- ScTiAg4 (P4/mmm): DFT (r2SCAN) unit cell volume 106.4 Å³, number of atoms in the cell 6
- Ti4CoGa3 (Pmm2): DFT (r2SCAN) unit cell volume (Z = 1) 122.7 Å³
- Ta6MnAl6 (R-3m): DFT (r2SCAN) unit cell volume (hexagonal axes) 620.5 Å³, number of atoms in the cell 39
- Ba2CuTeO6 (C2/m): SCAN unit cell volume 565.6 Å³, number of formula units Z 4, volume per atom 14.14 Å³
- Pd3Te4 (R-3m): vdW-DF-cx unit cell volume (hexagonal axes, Z = 3) 481.5 Å³
- CaCu2O4 (I41/a): DFT-PBEsol unit cell volume (Z = 4) 303.2 Å³
- ScCr4C4 (I4/m): DFT (r2SCAN) unit cell volume 184.7 Å³, number of formula units Z 2
- Hf2TcPd (Fm-3m): DFT-PBEsol unit cell volume 274.7 Å³, number of formula units Z 4
- Y3IrNi2Al3 (P-62m): r2SCAN+rVV10 unit cell volume (Z = 1) 165.8 Å³, volume per atom 18.43 Å³
- lithium tetrathioantimonate (Pmn21): r2SCAN+rVV10 unit cell volume 344.6 Å³, number of atoms in the cell 16
- Ca3Ag4Au3 (Pnma): DFT (r2SCAN) unit cell volume 877.6 Å³, number of formula units Z 4
- Zn3InSe3S (P4/mmm): DFT (r2SCAN) unit cell volume 157.2 Å³, number of formula units Z 1
- CuZn2O3 (Cc): DFT (r2SCAN) unit cell volume 274.1 Å³, number of atoms in the cell 24
- In3AlAs4 (P-4m2): DFT-PBE unit cell volume 223.0 Å³, number of formula units Z 1, volume per atom 27.87 Å³
- Ca4P2Te (R-3m): hybrid DFT (HSE06) unit cell volume (hexagonal axes, 21 atoms) 598.5 Å³
- Sc2InN3 (P-3m1): DFT-PBEsol unit cell volume (12 atoms) 139.4 Å³
- Ga3CrTe6 (R-3m): r2SCAN+rVV10 unit cell volume (hexagonal axes) 853.2 Å³, number of formula units Z 3
- Hf3C2N (I4/mmm): DFT (r2SCAN) unit cell volume 146.3 Å³, number of formula units Z 2
- CuIr2 (P-3m1): DFT (LDA) unit cell volume (3 atoms) 39.58 Å³
- C9H6FNO3S (P-1): r2SCAN+D3(BJ) unit cell volume (42 atoms) 438.0 Å³
- Ac2ThGeSe3 (Cc): r2SCAN+rVV10 unit cell volume 787.6 Å³, number of formula units Z 4, volume per atom 28.13 Å³
- YMg (R-3m): DFT (LDA) unit cell volume (hexagonal axes) 152.8 Å³, number of atoms in the cell 6, volume per atom 25.46 Å³
- C40 vanadium disilicide (P6222): DFT-PBEsol unit cell volume (Z = 3) 111.9 Å³
- BaZn3O4 (C2221): DFT (r2SCAN) unit cell volume 500.8 Å³, number of atoms in the cell 32, volume per atom 15.65 Å³
- Ni2PdBe3 (P4/mmm): DFT-PBEsol unit cell volume 56.58 Å³, number of atoms in the cell 6
- Ba4Ni3O9 (Imm2): r2SCAN+U unit cell volume (Z = 2) 455.7 Å³
- U2V3P (P63/mmc): DFT (r2SCAN) unit cell volume (Z = 2) 194.4 Å³, volume per atom 16.20 Å³
- indium monoantimonide-I: rev-vdW-DF2 unit cell volume 285.8 Å³, number of formula units Z 4
- GaThSe3 (R-3): r2SCAN+D4 unit cell volume (hexagonal axes, Z = 6) 892.2 Å³
- YNiBC (P4/nmm): DFT-PBE unit cell volume (Z = 2) 97.23 Å³
- Zn2BiI (P4/mmm): TM unit cell volume 98.83 Å³, number of formula units Z 1, volume per atom 24.71 Å³
- LiMg2Si4N7 (P21): hybrid DFT (HSE06) unit cell volume 283.9 Å³, number of formula units Z 2